Q: What does GGA-PBEsol give for Fe14CoCd in Cmmm, #65?
A: The volume of the conventional unit cell is 366.2 Å³ and the number of formula units Z is 2.

Q: What does LDA give for In3Al2P3Sb2 in R3m?
A: The volume of the conventional unit cell (hexagonal axes, 30 atoms) is 785.5 Å³ and the volume per atom is 26.18 Å³.

Task: estimate the AM05 result for CsKLiSb in P21/m, #11.
Answer: volume of the conventional unit cell 310.0 Å³ and number of formula units Z 2

Q: What does MACE-MPA-0+D3(BJ) (machine-learned potential) give for Sc4InGaAl2O12 in R3, #146?
A: The volume of the conventional unit cell (hexagonal axes) is 641.8 Å³, the number of atoms in the cell is 60 and the volume per atom is 10.70 Å³.

Q: What does GGA-PBEsol give for Pb2LaTaO6 in R-3, #148?
A: The volume of the conventional unit cell (hexagonal axes, 30 atoms) is 458.8 Å³.

Q: What does MACE-MPA-0 (machine-learned potential) give for MnNi4 in I4/m, #87?
A: The volume of the conventional unit cell (10 atoms) is 113.4 Å³.

Q: What does r2SCAN+rVV10 give for Na2PdV2O7 in C2/c, #15?
A: The volume of the conventional unit cell is 608.2 Å³ and the number of atoms in the cell is 48.

Q: What does LDA give for MgTlInZnF6 in F-43m, #216?
A: The volume of the conventional unit cell is 528.7 Å³, the number of formula units Z is 4 and the volume per atom is 13.22 Å³.

Q: What does GGA-PBEsol give for Ni2Se3 in R-3, #148?
A: The volume of the conventional unit cell (hexagonal axes, Z = 6) is 497.2 Å³ and the volume per atom is 16.57 Å³.

Task: estimate the r²SCAN result for Na2TlFeO4 in P2/m.
Answer: volume of the conventional unit cell (8 atoms) 96.16 Å³ and volume per atom 12.02 Å³

Task: estimate the GGA-PBE result for Rb2HfF6 in Fm-3m.
Answer: volume of the conventional unit cell (Z = 4) 750.6 Å³

Q: What does PBE0 give for cubic CdO2?
A: The volume of the conventional unit cell (Z = 4) is 150.1 Å³.

Q: What does MACE-MPA-0 (machine-learned potential) give for hexagonal LaBr3?
A: The volume of the conventional unit cell (8 atoms) is 259.0 Å³.

Task: estimate the SCAN result for ScPtCuIn in F-43m, #216.
Answer: volume of the conventional unit cell (Z = 4) 265.1 Å³

Q: What does PET-OMAD-S (machine-learned potential) give for Sr2SiGeH12 in R-3m?
A: The volume of the conventional unit cell (hexagonal axes, 48 atoms) is 468.4 Å³ and the volume per atom is 9.758 Å³.

Q: What does HSE06+D3 give for CsBeSbSiTe2 in P2221, #17?
A: The volume of the conventional unit cell (Z = 2) is 346.0 Å³.